{"formula": "TiNb4S8", "sg": "P63/mmc", "case": "(0001) surface", "xc": "the study of a molecule's splitting in DFT (RPBE, on a path from the gas that only a learned potential relaxed)", "remark": "on (0001)", "barrier to splitting gaseous CO2 in RPBE [eV]": 0.00}